Calculated properties

Within r2SCAN, rhombohedral Zn4Si (R-3m, rhombohedral) is found to have a cell volume V (hexagonal axes, Z = 3) of 218.7 Å³ and a volume per atom of 14.58 Å³.
Within MACE-MPA-0 (machine-learned potential), HfZr2TiSe8 (P-42m) is found to have a cell volume V of 284.2 Å³, a number of formula units Z of 1 and a volume per atom of 23.68 Å³.
Within PBEsol, monoclinic Sr2NbN3 (C2/c, monoclinic) is found to have a cell volume V (48 atoms) of 831.1 Å³.
Within r2SCAN, tetragonal MgCdTeS (I4/mmm, tetragonal) is found to have a cell volume V of 481.0 Å³ and a number of formula units Z of 4.
Within HSE06, AgMgInSe3 (Cm) is found to have a cell volume V (12 atoms) of 332.0 Å³.
tetragonal LiSiBO4 (I-4, tetragonal) was studied in r2SCAN, where its cell volume V equals 131.6 Å³, its number of formula units Z equals 2 and its volume per atom equals 9.400 Å³.
Within r2SCAN-L, RhCu2 (Cmcm) is found to have a cell volume V (Z = 4) of 152.6 Å³ and a volume per atom of 12.72 Å³.
trigonal Ru2CoCu5 (P3m1, trigonal) was studied in PBEsol, where its cell volume V (Z = 1) equals 95.78 Å³.